## Cu-Rh-Ag compound Cu2RhAg (P3m1)
PET-OMat-S (machine-learned potential) results
ΔHf: 0.1 eV/atom

## PrB12 (Fm-3m)
PBE results
ΔHf: -0.2 eV/atom